formula, theory, remark, theoretical electronic band gap taking tail states into account [eV]
"SiO2–MgO glass (80 mol% SiO2, 20 mol% MgO)", HSE, a learned potential made the glass, 5.601
amorphous Si77Ta23 oxynitride with 37% N, r²SCAN, a learned potential made the glass, 2.167
Si0.78La0.22O1.57N0.21 glass, r²SCAN, a learned potential made the glass, 3.774
amorphous Mg50Si50 oxynitride with 7% N, HSE, a learned potential made the glass, 4.817
Al0.57Si0.37La0.06O0.9N0.53 glass, HSE, a learned potential made the glass, 4.108
amorphous Si60Sr40 oxide, HSE, a learned potential made the glass, 5.492